Computed values

Calculations on MgNiCu (space group No. 74) with r²SCAN yield a compression modulus of 121 GPa.
Calculations on V3Sb on AlGaN2(10-10) with r²SCAN yield an energy per unit interface area of 1.61 J m-2.
With r2SCAN+rVV10, we obtain for the (111) face of (CO2)(TeF6) (space group No. 65) a γ_surf of 0.10 J m-2.
With HSE06, we obtain for SrAg2F6 (space group No. 11) a max abs(m) in Ag atomic spheres of 0.60 μ_B and a max abs(m) in F atomic spheres of 0.13 μ_B.
Calculations on ZnGaPS (space group No. 160) with r²SCAN yield an effective mass of electrons in the (001) plane of 0.43 m_0 and an effective mass of electrons along the crystallographic c axis of 0.28 m_0.
With r²SCAN, we obtain for RuCo2Ni2 (space group No. 166) (-0.8% biaxial strain in the (0001) plane) a volume of 11.3 Å^3/atom.
With r2SCAN+rVV10, we obtain for La4SbSe3 (space group No. 65) a mean net atomic charge of La from Bader analysis of 1.56 e, a mean net atomic charge of Sb from Bader analysis of -1.70 e and a mean net atomic charge of Se from Bader analysis of -1.51 e.
Calculations on LiHfRhSn (space group F-43m) with MGGAC yield a harmonic mean of the directional hole effective masses of 0.579 m_0.
Calculations on Ba2SrIn3 (space group No. 65) with r²SCAN yield a colour parameter L* of 83, an a* value of -2, a CIELAB b* of 0.00 and a chroma C* of 2.
With r2SCAN+rVV10 with HSE06 band edges, we obtain for a Se vacancy defect (Vac_Se) in GeSe2 (space group No. 43) (site 16b at 0.05 0.07 0.21) (remark: further charges may be stable; From another starting structure this defect rearranged the whole cell, so a lower form exists, its energies are upper limits, and its levels may be wrong) an E_ZPL (hole capture, initial charge -1) of 1.70 eV, a lattice relaxation energy for hole capture by the -1 charge state of 0.56 eV, an avg. phonon energy (h⁺ capture at q = -1) of 16 meV, a crossing-point barrier for nonradiative multiphonon hole capture by the center in charge state -1 of 0.59 eV, an Eem (radiative h⁺ capture, initial charge -1) of 1.15 eV and an emission linewidth at 300 K for hole capture by the -1 charge state of 0.41 eV.
Calculations on LaNbO4 (space group No. 141) with r2SCAN shifted to the HSE06 gap yield a direct absorption edge (α = 1 μm⁻¹) of 6.04 eV, a computed absorption onset relative to the band gap of 0.30 eV, a direct absorption edge (α = 10 μm⁻¹) of 6.39 eV, an absorption coefficient at 589 nm from direct transitions of 0.00 per μm and a theoretical maximum power conversion efficiency of a 0.5 μm thick solar cell from direct absorption of 0.0 %.
With r²SCAN, we obtain for Ba7Sc(BO3)6 (space group No. 148) a Ba-5d N(EF) per eV per Ba atom of 0.050, a Sc-3d N(EF) per eV per Sc atom of 0.033, a B-2p N(EF) per eV per B atom of 0.003 and an O-2p N(EF) per eV per O atom of 0.63.